Ag3Cu4Al3 in P3m1 by EAM (force field) => volume of the conventional unit cell 150.8 Å³, number of formula units Z 1
Cd5OS4 in #119 by DFT-PBEsol => volume of the conventional unit cell (Z = 2) 452.3 Å³